First-principles data

Ni6CoMn8O23F [P1] by HSE06 hybrid DFT → total moment μ_tot 6.00 μB per formula unit
Fe₂PBr [R3m] by GGA-PBE (remark: another spin order may be lower) → magnetic moment per formula unit 3.25 μB
FeMoPBi [P3m1] by WC (remark: another spin order may be lower) → total magnetic moment 1.37 μB per formula unit
HoAsO4 [I41/amd] by HSEsol (remark: other calculations of this phase find no net moment) → net magnetic moment 4.00 μB per formula unit
RbFeAlF₆ [Imma] by PBE+U → net moment 0.00 μB/formula unit
VMn7CN [P4/mmm] by DFT-LDA (remark: doubtful; another spin order may be lower) → net moment per formula unit 0.96 μB
YAsS [P2₁/m] by r2SCAN meta-GGA → total spin moment per formula unit 0.00 μB
Ni₂Ga₂O₅ [P222₁] by r²SCAN+U (remark: the magnetic order is undecided) → net magnetic moment 0.50 μB/formula unit
Ni₁₃Pd₄PtIn₆N₄ [Pmm2] by r2SCAN meta-GGA (remark: the magnetic order is undecided) → magnetic moment 0.90 μB/formula unit
Nb₂CCl₂ [R3̄m] by optB86b-vdW → total spin moment 0.00 μB per formula unit
pyrochlore Pb₂Ta₂O₇ by r²SCAN+rVV10 → total spin moment per formula unit 0.00 μB
Y₂C [P6₃/mmc] by r2SCAN meta-GGA → total moment μ_tot 0.34 μB per formula unit
CeBi₆O₁₂ [P1̄] by r2SCAN meta-GGA → total moment μ_tot 0.00 μB per formula unit
Ir₃Te₅Se [P31m] by r²SCAN+rVV10 → net magnetic moment 0.00 μB/formula unit
SnNbS₂ [R3̄m] by r²SCAN+rVV10 → total magnetic moment 0.00 μB/formula unit
MgCr₃VS₈ [R3m] by r2SCAN meta-GGA → total spin moment 9.00 μB per formula unit
Sr₂MnS₃ [Pmn2₁] by r2SCAN meta-GGA → total magnetic moment 0.00 μB per formula unit
Lu₂Fe₁₅Al₂ [R3̄m] by GGA-PBE → total spin moment 27.25 μB per formula unit
Cd2P2O7 [C2/m] by r2SCAN meta-GGA → magnetic moment per formula unit 0.00 μB
In₄CrCl₇ [C2/m] by r²SCAN+U+rVV10 → total spin moment 3.35 μB/formula unit
perovskite RbMnF₃ by r²SCANh (remark: in its own antiferromagnetic order) → net moment 0.00 μB/formula unit
Bi₂AlTe₃ [P3̄m1] by r²SCAN+D4 → total magnetic moment 0.00 μB/formula unit
Fe₆CoNi₃ [P4mm] by SOGGA (remark: another spin order may be lower) → net moment per formula unit 18.08 μB
Co₄Pt₆Ni₂CuAu₃ [P1] by DFT-LDA (remark: another spin order may be lower) → total spin moment 9.78 μB per formula unit